rhombohedral magnesium palladium antimonide Mg4Pd5Sb4 in R3m, no. 160
functional: r²SCAN+rVV10
unit cell volume (hexagonal axes): 758.5 Å³
number of atoms in the cell: 39

tetragonal La2CuIn intermetallic in P4/mmm, no. 123
functional: r²SCAN
unit cell volume (4 atoms): 110.0 Å³

rhombohedral LiSbOSe in R3m, no. 160
functional: SevenNet-l3i5 (machine-learned potential)
unit cell volume (hexagonal axes): 213.9 Å³
number of formula units Z: 3

orthorhombic WMo intermetallic in Cmme, no. 67
functional: r²SCAN
unit cell volume: 126.7 Å³
number of formula units Z: 4

monoclinic ordered Hg0.75Zn0.25Se0.75Te0.25 in Pm, no. 6
functional: r²SCAN
unit cell volume (8 atoms): 233.6 Å³

tetragonal iron aluminum germanide Fe6AlGe in P4/mmm, no. 123
functional: r²SCAN
unit cell volume: 97.04 Å³
number of formula units Z: 1

rhombohedral ordered Mg0.5Zn0.5Se in R-3m, no. 166
functional: vdW-DF-cx
unit cell volume (hexagonal axes, 12 atoms): 234.0 Å³
volume per atom: 19.50 Å³

MnV2B4 in Imm2
functional: r²SCAN
unit cell volume (Z = 2): 116.8 Å³

BaRh3Al2 in P6/mmm
functional: SOGGA
unit cell volume (Z = 1): 106.3 Å³

P2Se5 in P21/c
functional: HSE
unit cell volume: 922.3 Å³
number of formula units Z: 4

La3MgO in Pm-3m
functional: r²SCAN+rVV10
unit cell volume (Z = 1): 132.6 Å³
volume per atom: 26.52 Å³

BaSrSn2N4 in I-4
functional: rev-vdW-DF2
unit cell volume: 291.5 Å³
number of formula units Z: 2
volume per atom: 18.22 Å³

trigonal gallium aluminum nitride Ga2AlN3 in P3m1, no. 156
functional: GGA-PBEsol
unit cell volume (6 atoms): 66.56 Å³

Ge2CdBi2 in I4/mmm
functional: PBEsol+SOC
unit cell volume: 252.1 Å³
number of formula units Z: 2
volume per atom: 25.21 Å³

cubic hafnium titanium rhodium arsenide Hf3TiRh4As4 in P-43m, no. 215
functional: r²SCAN
unit cell volume: 216.0 Å³
number of formula units Z: 1

tetragonal ordered PbZr0.5Ti0.5O3 in P4mm, no. 99
functional: GGA-PBE
unit cell volume (10 atoms): 142.7 Å³

orthorhombic SiSn in Amm2, no. 38
functional: GGA-PBE
unit cell volume: 446.9 Å³
number of formula units Z: 8

monoclinic ordered Zn0.75Cd0.25S0.5Se0.25Te0.25 in Cm, no. 8
functional: Stillinger-Weber (force field)
unit cell volume (32 atoms): 766.2 Å³

trigonal indium gallium aluminum phosphide In2Ga3AlP6 in P3m1, no. 156
functional: GFN1-xTB (tight binding)
unit cell volume: 280.0 Å³
number of atoms in the cell: 12

SrAl2SnO6 in R32
functional: GGA-PBEsol
unit cell volume (hexagonal axes, Z = 3): 312.1 Å³

CaMgAu5 in I-4m2
functional: PET-OMAD-S (machine-learned potential)
unit cell volume (14 atoms): 263.5 Å³

VO in Pm-3m
functional: r²SCAN+rVV10
unit cell volume (Z = 3): 58.61 Å³

tetragonal magnesium mercury sulfide MgHgS2 in P-4m2, no. 115
functional: r²SCAN+D4
unit cell volume: 95.97 Å³
number of formula units Z: 1

HfZrCGe in P-6m2
functional: r²SCAN
unit cell volume: 129.5 Å³
number of formula units Z: 2